GGA-PBEsol gives CdFeSSe [#8] a unit-cell volume (Z = 2) of 181.8 Å³.

PET-OMat-S (machine-learned potential) predicts that TiTaSb [#139] has a conventional cell volume (Z = 4) of 236.4 Å³ and a volume per atom of 19.70 Å³.

r²SCAN gives La4Ni8CuAgSb6 [#121] a volume of the unit cell of 776.4 Å³, a number of atoms in the cell of 40 and a volume per atom of 19.41 Å³.

GGA-PBE predicts that Sn4SSeTe2 [#25] has a cell volume (8 atoms) of 239.1 Å³ and a volume per atom of 29.89 Å³.

GGA-PBEsol predicts that CaAgZn2 [Fm-3m] has a unit cell volume (Z = 4) of 293.3 Å³.

GGA-PBEsol gives HfTi3As2P2 [#156] a unit-cell volume (8 atoms) of 131.1 Å³.

GGA-PBEsol predicts that chalcopyrite AgGaSe2 [#122] has a conventional cell volume of 396.2 Å³ and a number of atoms in the cell of 16.

LDA predicts that Cu3Au2Sn [#12] (remark: doubtful: it relaxed to a cell whose proportions differ from the given one's by over 8%) has a unit cell volume (12 atoms) of 177.8 Å³.

GGA-PBE predicts that LuScN2 [#12] has a unit cell volume of 200.0 Å³, a number of atoms in the cell of 16 and a volume per atom of 12.50 Å³.

r2SCAN+rVV10 gives CoSbSe [#31] a cell volume (6 atoms) of 110.0 Å³.

HSE gives GaSbO4 [#216] a unit cell volume (24 atoms) of 595.7 Å³ and a volume per atom of 24.82 Å³.

PET-OMat-S (machine-learned potential) predicts that NbCoC2 [#123] has a unit cell volume (4 atoms) of 40.57 Å³ and a volume per atom of 10.14 Å³.

r2SCAN+U+rVV10 gives Ac2NiReO6 [#148] a volume of the unit cell (hexagonal axes) of 387.9 Å³ and a number of atoms in the cell of 30.

r2SCAN+rVV10 gives GeS2 [#72] a unit cell volume (Z = 4) of 309.0 Å³.

MS-PBEl predicts that PtPdAgGa [#99] has a cell volume (Z = 1) of 60.59 Å³ and a volume per atom of 15.15 Å³.

vdW-DF3-opt2 gives Cu2GeSe3 [#8] a cell volume of 526.3 Å³, a number of formula units Z of 4 and a volume per atom of 21.93 Å³.

GGA-PBEsol gives Ni5AuSn2 [Amm2] a conventional cell volume of 214.6 Å³ and a number of atoms in the cell of 16.

PET-OMAD-S+D3(BJ) (machine-learned potential) gives MgBeSnPbP4 [Aem2] a unit cell volume of 698.3 Å³, a number of formula units Z of 4 and a volume per atom of 21.82 Å³.

MACE-MPA-0 (machine-learned potential) predicts that C16 Zr2Ni [#140] has a volume of the conventional unit cell of 224.5 Å³ and a number of atoms in the cell of 12.

HISS gives Sn3Si3Ge2 [#8] a unit cell volume of 408.9 Å³ and a number of atoms in the cell of 16.

r2SCAN+rVV10 predicts that WMoTeSe3 [#187] has a cell volume V of 261.8 Å³ and a number of formula units Z of 2.

r²SCAN gives Mn3FeGe2 [#72] a unit cell volume (24 atoms) of 349.7 Å³.

LDA gives Ge3Si [P63mc] a cell volume (8 atoms) of 169.3 Å³.

HSE06+D3 gives InSeBr [#156] a conventional cell volume (Z = 1) of 86.78 Å³.